[r2SCAN+U] Ba3Cr2MoO9 (P63/mmc): root-mean-square displacement of Ba along one axis at 0 K = 0.035 Å, root-mean-square displacement of Cr along one axis at 0 K = 0.036 Å, root-mean-square displacement of Mo along one axis at 0 K = 0.029 Å, root-mean-square displacement of O along one axis at 0 K = 0.056 Å
[r²SCAN] LaCoGe2 (Cmcm): root-mean-square displacement of La along one axis at 0 K = 0.035 Å, root-mean-square displacement of Co along one axis at 0 K = 0.044 Å, root-mean-square displacement of Ge along one axis at 0 K = 0.042 Å
[r²SCAN] Ba6Fe8S15 (I4/m): root-mean-square displacement of Ba along one axis at 0 K = 0.043 Å, root-mean-square displacement of Fe along one axis at 0 K = 0.047 Å, root-mean-square displacement of S along one axis at 0 K = 0.056 Å
[r2SCAN+rVV10] ZrCl3 (C2/m): root-mean-square displacement of Zr along one axis at 0 K = 0.042 Å, root-mean-square displacement of Cl along one axis at 0 K = 0.060 Å
[r2SCAN+rVV10] CsGdHgSe3 (Cmcm): root-mean-square displacement of Cs along one axis at 0 K = 0.050 Å, root-mean-square displacement of Gd along one axis at 0 K = 0.038 Å, root-mean-square displacement of Hg along one axis at 0 K = 0.042 Å, root-mean-square displacement of Se along one axis at 0 K = 0.045 Å
[r²SCAN] laurionite-type Pb(OH)Br: root-mean-square displacement of Pb along one axis at 0 K = 0.042 Å, root-mean-square displacement of O along one axis at 0 K = 0.066 Å, root-mean-square displacement of H along one axis at 0 K = 0.153 Å, root-mean-square displacement of Br along one axis at 0 K = 0.055 Å
[r²SCAN] Gd3Y13O24 (C2): root-mean-square displacement of Gd along one axis at 0 K = 0.030 Å, root-mean-square displacement of Y along one axis at 0 K = 0.034 Å, root-mean-square displacement of O along one axis at 0 K = 0.055 Å
[r²SCAN] BaYSi4N7 (P63mc): root-mean-square displacement of Ba along one axis at 0 K = 0.034 Å, root-mean-square displacement of Y along one axis at 0 K = 0.033 Å, root-mean-square displacement of Si along one axis at 0 K = 0.039 Å, root-mean-square displacement of N along one axis at 0 K = 0.051 Å